Simulation summary

Q: What does GGA-PBEsol give for Ca3GeCl3 (space group Pm-3m, No. 221)?
A: The shear modulus is 20 GPa and the Young's modulus is 50 GPa.

Q: What does r2SCAN meta-GGA give for Pd5In2Al (space group Pbam, No. 55)?
A: The permittivity at 633 nm (ε1) is -8.9 and the permittivity at 633 nm (ε2) is 12.